Formula; Symmetry; Theory; RPA exfoliation energy [meV/Å^2]
Sn2(OH)Cl2F3; P1; the RPA on parting layers (on PBEsol's orbitals, with r2SCAN+rVV10's spacing and relaxation); 30.0